{"formula": "TlOsH2Br8", "sg": "C2/m, monoclinic", "xc": "r²SCAN+rVV10", "mean atoms-in-molecules (AIM) charge on Tl [e]": 0.74, "mean atoms-in-molecules (AIM) charge on Os [e]": 1.25, "mean atoms-in-molecules (AIM) charge on H [e]": 0.21, "mean atoms-in-molecules (AIM) charge on Br [e]": -0.30}